{"formula": "Al4 Co1 La1", "sg": "Pmma", "case": "temperature: 300, doping: 20", "xc": "DFT-r2SCAN", "complexity factor (n-type, 10²⁰ carriers/cm³, 300 K)": 4.4, "complexity factor (p-type, 10²⁰ carriers/cm³, 300 K)": 2.5, "two-signed thermopower at 300 K [μV/K]": 0.0}